{"formula": "SrMgPd2Ga2", "sg": "P-3m1", "xc": "r2SCAN", "resistivity times mean free path along worst axis [×10⁻¹⁶ Ω m²]": 29.5}
{"formula": "CuPtLa", "sg": "#194", "xc": "r2SCAN", "mean Bader charge (La) [e]": 1.62, "mean Bader charge (Pt) [e]": -1.39, "mean Bader charge (Cu) [e]": -0.23}